With DFT (r2SCAN), we obtain for WRe (space group P4/nmm) a V/N of 15.4 Å³ per atom. With r2SCAN+rVV10, we obtain for non-crystalline silicon magnesium oxynitride (Mg/(Si+Mg) = 0.31, N/(N+O) = 0.64) (remark: a learned potential made the glass; this method failed its lab check; its conductivities tend to be low) a k_AF (T = 100 K) of 0.499 W/mK, a k_AF (T = 150 K) of 0.778 W/mK, a k_AF (T = 200 K) of 0.983 W/mK, a k_AF (T = 250 K) of 1.13 W/mK, a k_AF (T = 400 K) of 1.39 W/mK and a k_AF (T = 500 K) of 1.47 W/mK. With hybrid DFT (HSE06), we obtain for LaPdZnGe2 (space group I-4m2) (-1% biaxial strain in the (110) plane) (remark: without LO-TO splitting) a highest optical phonon frequency at Γ of 241 cm-1. Calculations on Li2B10H10 (space group P6422) with DFT (r2SCAN) yield a longitudinal piezoelectric e constant maximised over direction of 0.00 C/m², a maximum longitudinal piezoelectric coefficient d_33* of 0.0 pC/N, a magnitude of the piezoelectric charge constant under hydrostatic pressure of 0.0 pC/N, a largest longitudinal piezoelectric voltage constant of 0.0 mV m/N, a maximum thickness-mode electromechanical coupling coefficient k_t² of 0.0 % and a max. thickness-shear k² of 0.1 %. Calculations on AcBaH4 (space group P4/mmm) with DFT (r2SCAN) yield a current spin polarization (I_maj − I_min)/(I_maj + I_min) of 11 %, a smallest principal plasma frequency of 3.31 eV, an ω_p (maximum over directions) of 3.37 eV, a resistivity–mean free path product of 23.3 10⁻¹⁶ Ω m², a ρλ along the best axis of 22.8 10⁻¹⁶ Ω m² and a (ρλ)_max (worst axis) of 24.4 10⁻¹⁶ Ω m². With r2SCAN+rVV10 shifted to the HSE06 gap, we obtain for GaI7Te (space group Pc) a zero-frequency electronic refractive index of 2.41, an electronic dielectric constant of 5.80, a 589 nm refractive index of 2.78, an optical anisotropy Δn in the long-wavelength limit of 0.113, a Δn(589 nm) of 0.182 and a direct-transition absorption onset at α = 1 × 10⁴ cm⁻¹ of 2.56 eV. With hybrid DFT (HSE06), we obtain for Ba6SSe3Te2 (space group C2/m) (biaxially strained by -2.4% in the (100) plane, cell otherwise fixed) an average nearest-neighbor distance ⟨d_NN⟩ of 3.247 Å, a shortest Ba–neighbor distance in the first coordination shell of 3.204 Å and a maximum first-shell Ba–neighbour separation r_max of 3.459 Å. Calculations on Ru-99 Mossbauer data on Br5K2NORu (space group Pnma) with r2SCAN+rVV10 yield a Ru isomer shift relative to Ru metal of -0.39 mm/s, a quadrupole coupling eQV_zz at the Ru site of 0.27 mm/s, an electric field gradient V_zz at Ru of 3.55 ×10²¹ V/m² and a quadrupole asymmetry parameter for ruthenium of 0.08. Calculations on Ca3N8Ta3Ti (space group R-3m) with DFT (r2SCAN) yield a free-carrier plasma energy without interband screening of 3.09 eV, a minimum unscreened plasma energy over polarizations of 2.86 eV, a lowest volume plasmon energy E_p of 1.18 eV, a photon-energy span of the clear window above the plasmon of 0.91 eV, a total solar absorptance of an opaque surface of 68 % and a luminous transmittance T_lum for a 10 nm thin film of 63 %. Calculations on monoclinic C3N6Tm2 with hybrid DFT (HSE06) (remark: 4f levels left out) yield a calculated direct band gap of 3.85 eV and a calculated band gap including spin-orbit coupling of 3.56 eV. With DFT (r2SCAN), we obtain for the (100) surface of MgPt2Ni (space group I4/mmm) (3.9 Å film) a total magnetic moment per atom of 0.27 Bohr magnetons per atom. Calculations on CsI3KNa (space group C2/m) with DFT-PBEsol yield a reciprocal of the direction-averaged inverse hole effective mass of 1.061 m₀ and an E_mix (ref. CsK2I3 and CsNa2I3, both P-3m1) of 9.433 meV/atom. Calculations on the (100) surface of MnPdPt (space group Pm) with DFT (r2SCAN) yield a γ_surf of 1.87 J m⁻². Calculations on KBe2F5 (space group C2) with DFT (r2SCAN) yield an effective mass of holes in the c direction of 5.2 m₀, a hole mass along the b-axis of 12 m₀ and a m_h* normal to the bc plane of 26 m₀. Calculations on non-crystalline Si0.37Sr0.35Al0.19Ti0.09O1.55 with DFT (r2SCAN) (remark: a learned potential made the glass) yield a formation energy per atom (ΔE_f) of -3.160 eV/atom. Calculations on Ba(OH)2·H2O (space group Pmc21) with r2SCAN+rVV10 (remark: without LO-TO splitting) yield a highest optical phonon frequency at Γ of 3761 cm-1. With r2SCAN+U, we obtain for O5Sr2Ti2 (space group Pbam) a bulk elastic modulus of 120 GPa. Calculations on AlGaSb2 (space group Pmc21) with DFT (LDA) yield a lowest optical phonon frequency at Γ (imaginary shown as negative) of 38.19 cm-1. Calculations on Ta5VW6 (space group Immm) with DFT (r2SCAN) yield a free-carrier plasma energy without interband screening of 7.29 eV, a minimum unscreened plasma energy over polarizations of 6.98 eV, a Q_LSP (−ε′/ε″) at 633 nm of 0.15, a total solar absorptance of an opaque surface of 35 %, a luminous transmittance T_lum for a 10 nm thin film of 24 % and a bandwidth of hyperbolic dispersion of 0.00 eV. Calculations on Sb2YbZn2 (space group P-3m1) with DFT (r2SCAN) yield a ρ (I ∥ a) at room temperature of 52 μΩ-cm and a resistivity ρ_c at room temperature of 110 μΩ-cm. Calculations on CoPd5Pt6 (space group Immm) with DFT (r2SCAN) yield a density of states at the Fermi level with spin-orbit coupling of 1.22 per eV per atom. Calculations on CaSb2Zn (space group I4/mmm) with r2SCAN+rVV10 yield an interband imaginary permittivity ε″ at 0.5 eV of 13, an interband imaginary permittivity ε″ at 0.75 eV of 9.0, an interband imaginary permittivity ε″ at 1 eV of 13, an interband imaginary permittivity ε″ at 1.25 eV of 5.4, an interband imaginary permittivity ε″ at 1.5 eV of 4.3 and an interband imaginary permittivity ε″ at 2 eV of 5.3. Calculations on CaZnAsI (space group R-3m) with r2SCAN+D4 yield an effective mass of electrons of 0.15 m₀. Calculations on Al7GaN4P4 (space group P1) with PET-MAD-S 1.6 (machine-learned potential) yield an enthalpy of formation of -0.85 eV/atom.